First-principles data

Compound, Space group, Theory, Average distance from the V site to its 6 nearest neighbors [Å]
Ca2HfVSb4, P2/m, r2SCAN meta-GGA, 2.826